Simulation summary

crystal; symmetry; system; theory; result
TlBr2F; C2/m; -; r2SCAN+rVV10; "valence band DOS mass 5.2 m0; effective valence band density of states (300 K) 3e+20 cm⁻³; valence-band separation Ev1 − Ev2 0.03 eV"
Na2WS4; I-42m; -; r2SCAN+rVV10; "occupation n_5d per W atom 4.6; occupation n_3p per S atom 4.6; normalized first moment of the occupied S 3p projected density of states about the VBM -2.03 eV"
C6H6CuN2O4; C2/c; -; r2SCAN+rVV10; "hole effective mass at 6° from the c axis 8.6 m0; hole mass 6° off the bc-plane normal 11 m0; effective hole mass parallel to b 14 m0"
Re4S4Te3Se; R3m; (0001) plane strained biaxially by -0.5%; rMS-RPBEl; volume per atom 21 Å³/atom
MoRhIr4; Cmmm; Ir-193 Mossbauer data; r²SCAN; mean isomer shift δ with respect to metallic iridium 0.41 mm/s
BeZnSi2P4; I-4; -; r²SCAN; magnetization M 0.0 μB per atom
W3Rh; Pm-3n; -; SevenNet-0 (machine-learned potential); "polycrystalline longitudinal sound velocity 5.120 km/s; shear sound speed (polycrystalline) 2.191 km/s; Debye temperature (elastic) 294.1 K"
BaSrNiZn; R3m; -; r2SCAN+rVV10; "reflectance at 450 nm 52 %; reflectance at 550 nm 57 %; reflectance at 633 nm 60 %; reflectance at 650 nm 60 %"